1T-CrTe2
functional: r2SCAN+D3
remark: D3 may have made this false
ΔHf: -0.40 eV per atom

BaNi2In2 [C2/m]
functional: DFT (r2SCAN)
ΔHf: -0.29 eV per atom

VTe2 [C2/m]
functional: r2SCAN+rVV10
ΔHf: -0.45 eV per atom

NH4PO2F2 [Pnma]
functional: r2SCAN+rVV10
ΔHf: -1.59 eV per atom